Simulation summary

With GGA-PBEsol, we obtain for tetragonal PdO (P42/mmc) a unit-cell volume (4 atoms) of 49.70 Å³ and a volume per atom of 12.42 Å³. With GGA-PBEsol, we obtain for Sc3Al2N5 (I4/mmm) a unit cell volume of 204.2 Å³, a number of formula units Z of 2 and a volume per atom of 10.21 Å³. Calculations on HgAs2S4 (P21/c) with r²SCAN yield a volume of the unit cell (14 atoms) of 362.5 Å³. Calculations on PbS (Cmcm) with vdW-DF2 yield a volume of the conventional unit cell of 246.8 Å³ and a number of atoms in the cell of 8. Calculations on Bi2MgTe4 (C2/m) with r²SCAN+rVV10 yield a volume of the conventional unit cell of 923.7 Å³ and a number of atoms in the cell of 28. Calculations on Ge2Sc3BiSe4Te4 (Pmm2) with GGA-PBE yield a cell volume (Z = 1) of 396.6 Å³ and a volume per atom of 28.33 Å³. With r²SCAN+rVV10, we obtain for Zr3Si3N8 (R-3m) a unit cell volume (hexagonal axes, Z = 3) of 455.9 Å³ and a volume per atom of 10.86 Å³. With r²SCAN, we obtain for MnRhAl2 (I4/mmm) a cell volume V (8 atoms) of 109.2 Å³ and a volume per atom of 13.65 Å³. Calculations on TaAu2 (Cmmm) with PET-OMat-S (machine-learned potential) yield a unit cell volume of 104.6 Å³ and a number of formula units Z of 2. With r²SCAN, we obtain for MgHg3As16 (P-1) a unit cell volume of 504.6 Å³ and a number of formula units Z of 1. Calculations on SrCaSn2O6 (P4/mmm) with GGA-PBE yield a volume of the unit cell of 136.3 Å³ and a number of atoms in the cell of 10. With r²SCAN, we obtain for Hf3Co6B3Si2Ge (Fmm2) a unit cell volume of 699.8 Å³ and a number of formula units Z of 4. Calculations on Zn2MnO3 (P31m) with r²SCAN+U yield a conventional cell volume (12 atoms) of 147.7 Å³. Calculations on Ta4CN (P-3m1) with BEEF-vdW yield a unit cell volume (6 atoms) of 82.58 Å³. Calculations on rutile-type CaCl2 with DFT-LDA yield a volume of the unit cell of 158.1 Å³ and a number of atoms in the cell of 6. With GGA-PBE, we obtain for CuGaS2 (R3m) a cell volume V (hexagonal axes, Z = 3) of 236.2 Å³ and a volume per atom of 19.68 Å³. With r²SCAN, we obtain for K2BaTe2 (P-3m1) a unit cell volume (Z = 1) of 219.8 Å³. With HSEsol+SOC, we obtain for TiNbSb (P4/nmm) a unit cell volume of 107.5 Å³ and a number of atoms in the cell of 6. With PET-OMat-S (machine-learned potential), we obtain for Na3LaCl6 (R3) a unit cell volume (hexagonal axes, Z = 3) of 855.8 Å³. With r²SCAN, we obtain for Mg4Zn4S7Se (P3m1) a volume of the unit cell of 343.0 Å³ and a number of atoms in the cell of 16. With rev-vdW-DF2, we obtain for FeTe2 (P6_3/mmc) a cell volume V (Z = 2) of 141.4 Å³. Calculations on TcFeRuSi (F-43m) with r²SCAN yield a volume of the conventional unit cell (Z = 4) of 203.5 Å³ and a volume per atom of 12.72 Å³. Calculations on Ga5N2P3 (R3m) with PET-MAD-S 1.6+D3(BJ) (machine-learned potential) yield a unit cell volume (hexagonal axes, Z = 3) of 487.8 Å³ and a volume per atom of 16.26 Å³. Calculations on Ga2AlTe3 (C2/m) with r²SCAN+rVV10 yield a cell volume (24 atoms) of 739.0 Å³ and a volume per atom of 30.79 Å³. Calculations on CdZnSeTe (P3m1) with Stillinger-Weber (force field) yield a conventional cell volume (4 atoms) of 111.3 Å³. Calculations on AgBi2RuO6 (R3) with r²SCAN yield a conventional cell volume (hexagonal axes) of 420.3 Å³ and a number of formula units Z of 3. Calculations on CrTi2NbN4 (P2/m) with r²SCAN yield a volume of the unit cell (8 atoms) of 77.87 Å³. Calculations on SiC (C2/m) with r²SCAN+D3(BJ) yield a unit cell volume of 171.4 Å³ and a number of atoms in the cell of 16. With PET-MAD-S 1.6+D3(BJ) (machine-learned potential), we obtain for CsCdBr3 (P63/mmc) a unit cell volume of 338.5 Å³ and a number of atoms in the cell of 10. Calculations on CoVF8 (C2/c) with r²SCAN+U yield a volume of the unit cell (Z = 8) of 1182 Å³ and a volume per atom of 14.77 Å³. With HSE, we obtain for Sr2Pt2Si5Ge (Amm2) a conventional cell volume of 374.4 Å³ and a number of formula units Z of 2. Calculations on AlSe (Fm-3m) with DFT-LDA yield a unit cell volume of 154.9 Å³ and a number of formula units Z of 4.